DFT results

| formula | space group | method | formation energy [eV/atom] |
|---|---|---|---|
| K7OI4 | C2/m | r²SCAN+rVV10 | -1.4 |
| LiMgSr2 | No. 99 | r²SCAN+SOC | 0.0 |
| AlBa2Pd6Sn | No. 12 | r2SCAN | -0.7 |
| MnNi5Pt2 | No. 55 | r2SCAN | -0.2 |
| Al3Hf4 | No. 191 | r2SCAN | -0.4 |
| FrHg3K2Sb2 | No. 166 | PET-MAD-S 1.6 (machine-learned potential) | -0.3 |
| Ba3Bi2CaSn2 | No. 69 | PBEsol | -0.7 |
| Se4TaTi | No. 10 | r²SCAN+D3(BJ) | -1.1 |
| ordered W0.5Mo0.5Rh | No. 25 | TM | -0.2 |
| CrMnTi | No. 74 | r2SCAN | 0.0 |
| AgTePSe | R3m | r2SCAN | 0.1 |
| AgCuMgSe4Si | No. 82 | SCAN+rVV10 | -0.6 |